DFT results

Formula  Space group  Method  Remark  Result
Ge1 O2  C2, monoclinic  r²SCAN  signs depend on the cell's orientation  piezoelectric stress coefficient (e14) -0.16 C/m²; piezoelectric stress coefficient (e16) -0.07 C/m²; piezoelectric stress coefficient (e21) 0.06 C/m²; piezoelectric stress coefficient (e22) -0.15 C/m²; piezoelectric stress coefficient (e23) 0.07 C/m²; piezoelectric stress coefficient (e25) 0.04 C/m²
P4 Ru1 Si4  P1, triclinic  r²SCAN  signs depend on the cell's orientation  piezoelectric stress coefficient (e31) 0.01 C/m²; piezoelectric stress coefficient (e32) 0.03 C/m²; piezoelectric stress coefficient (e33) 0.06 C/m²; piezoelectric stress coefficient (e34) 0.08 C/m²; piezoelectric stress coefficient (e35) -0.08 C/m²; piezoelectric stress coefficient (e36) 0.03 C/m²
brownmillerite Sr2MnGaO5  -  r2SCAN+U and HSE06  signs depend on the cell's orientation  piezoelectric stress coefficient (e15) 0.43 C/m²; piezoelectric stress coefficient (e24) 0.05 C/m²; piezoelectric stress coefficient (e31) 0.38 C/m²; piezoelectric stress coefficient (e32) 0.03 C/m²; piezoelectric stress coefficient (e33) -0.59 C/m²
MoOF3  Cm  r2SCAN+U+rVV10 and HSE06  signs depend on the cell's orientation  piezoelectric stress coefficient (e31) -1.73 C/m²; piezoelectric stress coefficient (e32) 0.13 C/m²; piezoelectric stress coefficient (e33) -1.84 C/m²; piezoelectric stress coefficient (e35) 2.46 C/m²